Calculated properties

Sr2LaRuO6 (space group R-3) by LDA (remark: other calculations of this phase find no net moment) → total magnetic moment per formula unit 3.0 μB
rhombohedral HfP$_2$S$_6$ (space group R3, No. 146) by r2SCAN+rVV10 → total magnetic moment per formula unit 0.00 μB
CdSb2O6 (space group P-31m) by r²SCAN → total magnetic moment per formula unit 0.00 μB
orthorhombic Rh$_3$Co$_4$Ag (space group Pmm2, No. 25) by r²SCAN (remark: another spin order may be lower) → total magnetic moment per formula unit 10.55 μB
rhombohedral ScTi$_2$FeO$_6$ (space group R3, No. 146) by GGA-PBEsol (remark: another spin order may be lower) → total magnetic moment per formula unit 3.0 μB
tetragonal K$_2$WCl$_6$ (space group I4/m, No. 87) by r2SCAN+rVV10 → total magnetic moment per formula unit 0.00 μB
orthorhombic Y$_2$O$_3$ (space group Pbcn, No. 60) by r²SCAN → total magnetic moment per formula unit 0.00 μB
Cd5CuO6 (space group P31m) by HSE06 (remark: another spin order may be lower) → total magnetic moment per formula unit 1.00 μB
tetragonal NaCaCo$_2$N$_2$ (space group P4$_2$/nnm, No. 134) by r²SCAN → total magnetic moment per formula unit 0.00 μB
chalcopyrite ZnGeP$_2$ (space group I$\bar{4}$2d, No. 122) by HSEsol → total magnetic moment per formula unit 0.00 μB
tetragonal MnPt$_3$ (space group P4/mmm, No. 123) by rSCAN (remark: not the ground state) → total magnetic moment per formula unit 4.50 μB
CaSmAlSiO6 (space group R3) by r²SCAN (remark: 4f moments left out) → total magnetic moment per formula unit 0.00 μB
hexagonal NaPd$_3$Sn$_2$ (space group P6mm, No. 183) by r²SCAN → total magnetic moment per formula unit 0.00 μB
carlinite (Tl$_2$S) by r2SCAN+rVV10 → total magnetic moment per formula unit 0.00 μB
tetragonal Cu$_{16}$Zn$_7$CoSn$_8$S$_{32}$ (space group I$\bar{4}$, No. 82) by r²SCAN → total magnetic moment per formula unit 0.00 μB
AgRhP2S6 (space group P-31c) by r2SCAN+rVV10 → total magnetic moment per formula unit 0.00 μB
Rb2Mo(O2)4 (space group P21/c) by r2SCAN+rVV10 → total magnetic moment per formula unit 0.00 μB
monoclinic Na$_2$Ca$_3$I$_8$ (space group C2/m, No. 12) by HSE06 → total magnetic moment per formula unit 0.00 μB
rhombohedral Bi$_6$IrO$_{12}$ (space group R3, No. 146) by r²SCAN → total magnetic moment per formula unit 0.00 μB
orthorhombic CONBr (space group Cmc2$_1$, No. 36) by r2SCAN+rVV10 → total magnetic moment per formula unit 0.00 μB
trigonal MgBeSiC$_2$ (space group P3m1, No. 156) by HSE06+D3 → total magnetic moment per formula unit 0.00 μB
tetragonal Ru$_4$ZnSi$_3$ (space group P4/nbm, No. 125) by r²SCAN → total magnetic moment per formula unit 0.00 μB
orthorhombic PaNiSn (space group Pnma, No. 62) by r²SCAN → total magnetic moment per formula unit 0.00 μB
rhombohedral Ge$_2$SiAs (space group R$\bar{3}$, No. 148) by r2SCAN+D4 → total magnetic moment per formula unit 0.00 μB